DFT results

We ran r2SCAN on melt-quenched amorphous Zr$_{53}$Cu$_{20}$Ni$_{16}$Ta$_{11}$ (remark: a learned potential made the glass; this method failed its lab check) and found that its total thermal conductivity (100 K) is 2.02 W/(m K), its total thermal conductivity (150 K) is 2.86 W/(m K), its total thermal conductivity (200 K) is 3.66 W/(m K), its total thermal conductivity (250 K) is 4.45 W/(m K), its total thermal conductivity (400 K) is 6.80 W/(m K) and its total thermal conductivity (500 K) is 8.37 W/(m K).
When cubic ZrSi$_{64}$ (P$\bar{4}$3m) is calculated with r2SCAN (remark: metallic, and in good metals electrons carry most of the heat), the bulk over shear modulus is 1.64, the longitudinal sound speed is 8.51 km/s, the transverse sound speed is 4.94 km/s, the mean sound speed is 5.48 km/s, the Debye temperature is 600 K and the minimum lattice thermal conductivity is 1.4 W/(m K).
We ran r2SCAN on tetragonal SrCu$_{2}$SiS$_{4}$ (I$\bar{4}$2m) and found that its largest longitudinal e is 0.33 C/m², its largest longitudinal d is 5.1 pC/N, its largest shear d is 8.9 pC/N, its size of hydrostatic d is 0.0 pC/N, its largest longitudinal g is 55.5 mV m/N and its largest thickness coupling k2 is 1.0 %.
We ran r2SCAN on the cubic LiTl$_{2}$GaF$_{6}$(100) surface (Fm$\bar{3}$m) and found that its surface energy is 0.34 J/m2.
When monoclinic Ag$_{2}$V$_{2}$O$_{7}$ (C2/m) is calculated with r2SCAN, the hole mass (at 10° from the normal to the bc plane) is 1.3 m_e, the hole mass (at 10° from c) is 3.7 m_e and the hole mass (along b) is 4.8 m_e.
When LaMn2Ge2 (I4/mmm) is calculated with r2SCAN, the compliances at 0 K (S11 + S12) is 6.41 1/TPa, the compliances at 0 K (S13) is -2.47 1/TPa and the compliances at 0 K (S33) is 10.0 1/TPa.
We ran r2SCAN on monoclinic Y$_{5}$AgSe$_{4}$ (C2/m) and found that its elastic constant (C44) is 34.7 GPa, its elastic constant (C55) is 43.4 GPa, its elastic constant (C66) is 65.8 GPa, its elastic constant (C15) is -9.1 GPa, its elastic constant (C25) is -20.1 GPa and its elastic constant (C35) is 21.4 GPa.
We ran r2SCAN on rhombohedral Be$_{4}$B$_{6}$O$_{12}$S (R3c) and found that its bulk modulus is 201 GPa.
When the hexagonal MgLaAg$_{2}$(10$\bar{1}$0) surface (P6$_{3}$/mmc) (thickness t = 4.2 Å) is calculated with TM, the calculated band gap is 0.00 eV.
When tetragonal YRh$_{5}$In$_{4}$ (P4/mmm) is calculated with r2SCAN, the mean Bader charge (Y) is 1.60 e, the mean Bader charge (Rh) is -0.84 e and the mean Bader charge (In) is 0.65 e.
We ran HSE06 + spin-orbit coupling on free carriers (electrons) in α-NaFeO2-type KBiSe$_{2}$ and found that its Seebeck coefficient at 900 K (doping 1e+18 per cm³) is -504 μV/K, its Seebeck coefficient at 900 K (doping 1e+19 per cm³) is -318 μV/K and its Seebeck coefficient at 900 K (doping 1e+20 per cm³) is -144 μV/K.
We ran r2SCAN on tetragonal Ca$_{2}$Pd$_{4}$P$_{3}$ (I$\bar{4}$m2) and found that its field gradient Vzz (Ca) is 0.81 ×10²¹ V/m², its field gradient's asymmetry (Ca) is 0.66, its quadrupole coupling size (Ca) is 0.800 MHz and its highest NQR line (Ca) is 0.164 MHz.